tetragonal B2CHoRh2 in I4/mmm, No. 139 by DFT-r2SCAN -> superconducting energy gap in the absence of 4f moments 0.066 meV, London penetration length excluding 4f moments 50 nm, coherence length ξ neglecting 4f moments 1200 nm, Sommerfeld constant γ including the electron-phonon factor (1 + λ) 6.7 mJ/(K² mol of formula units), density of states at the Fermi level for both spins 0.34 per eV per atom, Drude plasma frequency 4.7 eV